DFT results

When GaLaMg (P-62m) is calculated with DFT (r2SCAN), the magnetic moment is 0.00 μB/formula unit.

We ran DFT-PBEsol on CoMn2Ni3 (P2/m) (remark: not the ground state) and found that its total magnetic moment is 7.87 μB per formula unit.

We ran SCAN on CsHg2O2 (P-1) and found that its net moment per formula unit is 0.00 μB.

When B3Ga7 (P-3m1) is calculated with DFT (r2SCAN), the net magnetic moment is 0.00 μB per formula unit.

We ran DFT (r2SCAN) on CaHf3N5Sm (P6_3mc) (remark: 4f moments left out) and found that its net magnetic moment is 0.00 μB per formula unit.

We ran DFT (r2SCAN) on FeSn4 (P4/mmm) and found that its magnetic moment per formula unit is 0.00 μB.

When HfN5Y4 (C2/m) is calculated with DFT (r2SCAN), the net magnetic moment is 0.00 μB/formula unit.

We ran DFT-PBEsol on BaMn3O4 (Cmmm) (remark: doubtful; another spin order may be lower) and found that its total spin moment is 10.49 μB/formula unit.

We ran DFT (r2SCAN) on K4O9Sc2Si2 (C2) and found that its net magnetic moment is 0.00 μB/formula unit.

When Al5CoTi2 (P4/mmm) is calculated with DFT (r2SCAN) (remark: another spin order may be lower), the magnetic moment per formula unit is 1.55 μB.

We ran r²SCAN+rVV10 on Mo4Sb6Te17 (P312) and found that its total magnetic moment per formula unit is 0.00 μB.

We ran hybrid DFT (HSE06) on S4SnTl4 (P2_1/c) and found that its net magnetic moment is 0.00 μB per formula unit.

We ran DFT-PBEsol on Ir2Se2Te4V (Cm) (remark: another spin order may be lower) and found that its total moment μ_tot is 1.27 μB per formula unit.

We ran r²SCAN+rVV10 on α-AgF2 (Pbca) and found that its net magnetic moment is 0.00 μB per formula unit.

When Se10Sn3V2 (P-3m1) is calculated with M06-SX (remark: another spin order may be lower), the total magnetic moment is 2.00 μB per formula unit.

When Fe9PtPd2 (P4/mmm) is calculated with DFT-PBEsol (remark: another spin order may be lower), the net moment is 25.09 μB/formula unit.